With r2SCAN+rVV10, we obtain for MgBaSiSe4 [#11] a unit cell volume (Z = 2) of 373.1 Å³.
With BEEF-vdW, we obtain for strontium [#225] a volume of the unit cell of 222.5 Å³ and a number of atoms in the cell of 4.
With GGA-PBEsol, we obtain for ZnPbSe2 [#8] a unit cell volume (16 atoms) of 447.9 Å³.
With r²SCAN, we obtain for Al5Ru12Zr9Cs2Sb2 [#115] a cell volume (30 atoms) of 595.8 Å³.
With GGA-PBE, we obtain for ZrTa2C3 [C2/c] a volume of the unit cell of 282.0 Å³ and a number of atoms in the cell of 24.
Calculations on GaAuF4 [#65] with r2SCAN+D3(BJ) yield a volume of the unit cell (12 atoms) of 175.2 Å³ and a volume per atom of 14.60 Å³.
With vdW-DF-cx, we obtain for Ti3TaSi3Ge [#6] a volume of the conventional unit cell (8 atoms) of 121.2 Å³.
Calculations on RuCdCsCl6 [#5] with r2SCAN+rVV10 yield a unit-cell volume (36 atoms) of 1119 Å³.
Calculations on gallium mononitride with RPBE yield a unit cell volume (4 atoms) of 49.63 Å³.
Calculations on ZnCd3Se2Te2 [#160] with optPBE-vdW yield a unit cell volume (hexagonal axes) of 759.9 Å³ and a number of formula units Z of 3.
Calculations on YB [#166] with r2SCAN+rVV10 yield a unit cell volume (hexagonal axes) of 204.8 Å³ and a number of formula units Z of 6.
With HSE12, we obtain for PtTmSb [#216] (remark: doubtful: the cells may be in different spin or electronic states, so their differences needn't come from the stated change) a cell volume (Z = 4) of 277.6 Å³.
With GGA-PBE, we obtain for AuIrBa2Ge2 [#4] a conventional cell volume of 328.2 Å³ and a number of atoms in the cell of 12.
Calculations on BaCaTi2O6 [P4/mmm] with rigid-ion Morse (force field) yield a unit cell volume of 121.1 Å³ and a number of atoms in the cell of 10.
With GGA-PBEsol, we obtain for Ti2LaSi2C [#123] a unit cell volume (Z = 1) of 99.01 Å³.
With r²SCAN, we obtain for Cr3InTe3 [#176] a unit cell volume of 364.6 Å³ and a number of atoms in the cell of 14.